DFT results

- B4 MgO: SevenNet-l3i5 (machine-learned potential) cell volume V 48.84 Å³, number of atoms in the cell 4
- orthorhombic Zn2(NH2)F3 (Pmn21): r²SCAN unit cell volume 181.6 Å³, number of atoms in the cell 16
- monoclinic ordered AlP0.6As0.4 (C2): GGA-PBEsol unit cell volume (20 atoms) 429.1 Å³
- CdClI (C2/m): optB88-vdW conventional cell volume 355.5 Å³, number of formula units Z 4
- β-tin Si: GGA-PBEsol volume of the unit cell 60.11 Å³, number of atoms in the cell 4
- Sc2Ru3Ni (R-3m): r²SCAN unit cell volume (hexagonal axes) 278.3 Å³, number of formula units Z 3, volume per atom 15.46 Å³
- K4Ni7Ge2 (R-3m): GGA-PBE cell volume V (hexagonal axes, 39 atoms) 789.0 Å³
- monoclinic ordered Mg0.25Hg0.25Cd0.5S (Cm): r²SCAN conventional cell volume (16 atoms) 398.3 Å³
- monoclinic Pb4SSe2Te (Cm): GGA-PBEsol unit-cell volume 461.8 Å³, number of formula units Z 2, volume per atom 28.86 Å³
- triclinic Ag2GaBTe3Se (P1): GGA-PBEsol volume of the conventional unit cell 201.7 Å³, number of atoms in the cell 8
- MoFeB2 (Amm2): r²SCAN unit cell volume (Z = 2) 75.04 Å³
- tetragonal PbAl2HfO6 (P4/mmm): PET-OMAD-S (machine-learned potential) conventional cell volume 100.8 Å³, number of atoms in the cell 10
- trigonal MgCd5S6 (P31m): PBEsol+D3 cell volume (Z = 1) 288.7 Å³, volume per atom 24.06 Å³
- monoclinic Li2ZrO3 (C2/c): GGA-PBE unit-cell volume 249.0 Å³, number of formula units Z 4
- monoclinic CsSbN (C2/m): r²SCAN unit cell volume (12 atoms) 440.8 Å³, volume per atom 36.73 Å³
- B19 TiAu martensite: r²SCAN volume of the unit cell (4 atoms) 67.42 Å³
- hexagonal Al2B2As3P (P-6m2): PBE+D3(BJ) unit cell volume (8 atoms) 136.1 Å³
- Tl2PdClBr3 (Amm2): LDA unit-cell volume 415.5 Å³, number of formula units Z 2
- cubic Hf3TiCN3 (Pm-3m): MACE-MPA-0 (machine-learned potential) cell volume V 90.65 Å³, number of atoms in the cell 8
- rhombohedral MgZnSi2O6 (R3): r²SCAN unit cell volume (hexagonal axes) 266.0 Å³, number of formula units Z 3
- orthorhombic Ca2Sn3 (Immm): MACE-MPA-0 (machine-learned potential) cell volume (10 atoms) 297.6 Å³
- tetragonal CaMnGe (P4/nmm): GGA-PBE volume of the conventional unit cell (6 atoms) 125.8 Å³
- hexagonal Cu2SbBi (P-6m2): PET-OMat-S (machine-learned potential) cell volume V (Z = 1) 83.07 Å³
- trigonal Ti3SbO2 (P-3m1): HISS volume of the conventional unit cell (6 atoms) 75.12 Å³, volume per atom 12.52 Å³